r²SCANh run on LiSbO3 in R-3c, No. 167 finished: unit cell volume (hexagonal axes) = 307.7 Å³, number of formula units Z = 6, volume per atom = 10.26 Å³
PW91 run on SiO2 in P6222, No. 180 finished: volume of the conventional unit cell = 126.4 Å³, number of formula units Z = 3
r2SCAN meta-GGA run on BaZnIn in Pnma, No. 62 finished: cell volume (12 atoms) = 347.9 Å³, volume per atom = 28.99 Å³
r2SCAN meta-GGA run on Co3PtCu5 in Fmm2, No. 42 finished: unit cell volume = 426.5 Å³, number of atoms in the cell = 36, volume per atom = 11.85 Å³
DFT-LDA run on rock-salt CaSe finished: unit cell volume (8 atoms) = 194.7 Å³
DFT (PBEsol) run on IrAg2CuAl4 in P3m1, No. 156 finished: conventional cell volume (Z = 1) = 124.2 Å³
DFT (PBEsol) run on LaYSc2O6 in P4/mmm, No. 123 finished: unit cell volume (10 atoms) = 128.1 Å³
LAK run on KAsSe2 in Cc, No. 9 finished: unit cell volume (32 atoms) = 1031 Å³
HSE06 hybrid DFT run on IrRhCdGa in F-43m, No. 216 finished: unit-cell volume = 239.2 Å³, number of atoms in the cell = 16
SevenNet-0 (machine-learned potential) run on NdCoSi3 in I4mm, No. 107 finished: cell volume = 164.3 Å³, number of atoms in the cell = 10
r²SCAN+rVV10 run on HfRhNiCu in Pmmm, No. 47 finished: conventional cell volume = 54.62 Å³, number of atoms in the cell = 4
r2SCAN meta-GGA run on Fr2KCmF6 in I4/m, No. 87 finished: volume of the unit cell = 451.0 Å³, number of atoms in the cell = 20
PET-MAD-S 1.6 (machine-learned potential) run on Na2Se3 in Cmc21, No. 36 finished: cell volume = 496.9 Å³, number of formula units Z = 4, volume per atom = 24.84 Å³
DFT (PBEsol) run on BaAgBi in P4/nmm, No. 129 finished: unit cell volume = 190.1 Å³, number of atoms in the cell = 6, volume per atom = 31.68 Å³
CHGNet 0.3.0 (machine-learned potential) run on MgZn5Se6 in P3m1, No. 156 finished: unit cell volume = 290.6 Å³, number of formula units Z = 1, volume per atom = 24.22 Å³
SevenNet-l3i5 (machine-learned potential) run on Sc3SnN2 in P63/mmc, No. 194 finished: unit cell volume (Z = 2) = 187.2 Å³
vdW-DF-C09 run on WVO4 in P-6m2, No. 187 finished: volume of the conventional unit cell = 64.57 Å³, number of atoms in the cell = 6, volume per atom = 10.76 Å³
r2SCAN meta-GGA run on Li2InAlSe4 in I-4, No. 82 finished: conventional cell volume = 395.6 Å³, number of atoms in the cell = 16
PET-MAD-S 1.6 (machine-learned potential) run on HfLi2Ag2Hg in Cm, No. 8 (remark: doubtful: it relaxed to a cell whose proportions differ from the given one's by over 8%) finished: unit-cell volume = 215.6 Å³, number of formula units Z = 2
GFN1-xTB (tight binding) run on NbSi3C2Ge2 in Cm, No. 8 finished: volume of the conventional unit cell = 245.7 Å³, number of atoms in the cell = 16
DFT (PBE) run on ScAu2FeO4 in P-3m1, No. 164 (remark: not the ground state) finished: cell volume = 108.0 Å³, number of atoms in the cell = 8
r2SCAN meta-GGA run on NaFe2AsN in Cmcm, No. 63 finished: volume of the conventional unit cell = 291.2 Å³, number of formula units Z = 4, volume per atom = 14.56 Å³
r²SCAN+SOC run on SrLaAg2Ge2 in P-3m1, No. 164 finished: volume of the conventional unit cell (Z = 1) = 149.9 Å³, volume per atom = 24.99 Å³
PBE+U run on Ca4ZrMn3O12 in Amm2, No. 38 finished: cell volume V (40 atoms) = 470.4 Å³